We ran r²SCAN on orthorhombic Ba3In2WO9 (space group No. 71) and found that its electron mass (along a) is 1.2 m_e, its electron mass (along c) is 5.4 m_e and its electron mass (along b) is 15 m_e. When cubic AgScIrPt (space group No. 216) is calculated with GGA-PBEsol, the lowest optical phonon at the zone centre (negative if imaginary) is 101.9 cm⁻¹.